{"formula": "thoreaulite (SnTa₂O₆)", "xc": "r2SCAN+rVV10", "total spin moment per formula unit [μB]": 0.00}
{"formula": "ZnAl6As4Se4", "sg": "P-421m", "xc": "r2SCAN+rVV10", "total spin moment per formula unit [μB]": 0.00}